Computed values

When SnCuAs₂ (#31) is calculated with r2SCAN, the ε_1 at 633 nm is 2.9 and the imaginary permittivity ε″ at 633 nm is 11.